Simulation summary

Ca₄Cu₂Ga₃ (C2/m) by r²SCAN -> formation enthalpy -0.31 eV/atom
MgZnSn₂Sb₄ (I-4) by SG4 -> cell volume per atom 32.5 Å³/atom